Simulation summary

| Formula | Symmetry | Functional | Volume of the conventional unit cell (20 atoms) [Å³] |
|---|---|---|---|
| YRu2GeSi | #42 | r²SCAN+SOC | 341.2 |